Within r2SCAN, tetragonal Mn6RuIr (space group P4/m) is found to have a formation energy relative to the convex hull of 5 meV atom⁻¹, a cohesive energy of 4.35 eV per atom, a density of states at the Fermi level of 0.60 per eV per atom, an unrenormalized Sommerfeld coefficient γ_0 of 11.28 mJ/(mol K²), a mass per unit volume of 9.36 g/cm3 and a heat of formation with spin-orbit effects included of -0.249 eV per atom. Within r2SCAN, La2MgIn2 (space group P4/mbm) is found to have a formation energy relative to the convex hull of 61 meV atom⁻¹, a cohesive energy of 3.40 eV per atom, a density of states at the Fermi level of 0.75 per eV per atom, an unrenormalized Sommerfeld coefficient γ_0 of 8.80 mJ/(mol K²) and a mass per unit volume of 5.72 g/cm3. Hf6Co2N (space group P21/c) was studied in r2SCAN, where its formation energy relative to the convex hull equals 64 meV atom⁻¹, its cohesive energy equals 6.41 eV per atom, its density of states at the Fermi level equals 0.79 per eV per atom, its unrenormalized Sommerfeld coefficient γ_0 equals 16.74 mJ/(mol K²), its mass per unit volume equals 12.81 g/cm3 and its heat of formation with spin-orbit effects included equals -0.598 eV per atom. monoclinic Sb2AsP (space group Pm) was studied in r2SCAN+rVV10, where its formation energy relative to the convex hull equals 48 meV atom⁻¹, its cohesive energy equals 3.01 eV per atom, its density of states at the Fermi level equals 0.09 per eV per atom, its unrenormalized Sommerfeld coefficient γ_0 equals 0.80 mJ/(mol K²), its mass per unit volume equals 5.88 g/cm3 and its heat of formation with spin-orbit effects included equals 0.046 eV per atom.